Calculated properties

Calculations on Y<sub>6</sub>GeC<sub>2</sub>Se<sub>3</sub> (space group #12) with r2SCAN yield a volume-normalized absorption cross section of a small nanosphere in water (400–700 nm) of 13 μm²/μm³ and a volume-normalized absorption cross section of a small nanosphere in water (700–1350 nm) of 5.1 μm²/μm³.
Calculations on MoTi<sub>2</sub>Mg (space group #123) with r2SCAN yield a volume-normalized absorption cross section of a small nanosphere in water (400–700 nm) of 11 μm²/μm³ and a volume-normalized absorption cross section of a small nanosphere in water (700–1350 nm) of 4.1 μm²/μm³.
With r2SCAN, we obtain for SrZnIn (space group C2/m) a volume-normalized absorption cross section of a small nanosphere in water (400–700 nm) of 17 μm²/μm³ and a volume-normalized absorption cross section of a small nanosphere in water (700–1350 nm) of 4.9 μm²/μm³.
Calculations on RuV<sub>2</sub>Nb (space group #225) with r2SCAN yield a volume-normalized absorption cross section of a small nanosphere in water (400–700 nm) of 8.5 μm²/μm³ and a volume-normalized absorption cross section of a small nanosphere in water (700–1350 nm) of 2.8 μm²/μm³.
With r2SCAN, we obtain for AuScGe (space group #186) a volume-normalized absorption cross section of a small nanosphere in water (400–700 nm) of 9.6 μm²/μm³ and a volume-normalized absorption cross section of a small nanosphere in water (700–1350 nm) of 2.9 μm²/μm³.
Calculations on La6FeBi2 (space group Fm-3m) with r²SCAN+rVV10 yield a volume-normalized absorption cross section of a small nanosphere in water (400–700 nm) of 14 μm²/μm³ and a volume-normalized absorption cross section of a small nanosphere in water (700–1350 nm) of 7.0 μm²/μm³.
Calculations on BaCuInSn2 (space group Imm2) with r2SCAN yield a volume-normalized absorption cross section of a small nanosphere in water (400–700 nm) of 13 μm²/μm³ and a volume-normalized absorption cross section of a small nanosphere in water (700–1350 nm) of 5.0 μm²/μm³.
With r2SCAN, we obtain for La3Ni2PtSn3 (space group P-62m) a volume-normalized absorption cross section of a small nanosphere in water (400–700 nm) of 12 μm²/μm³ and a volume-normalized absorption cross section of a small nanosphere in water (700–1350 nm) of 3.3 μm²/μm³.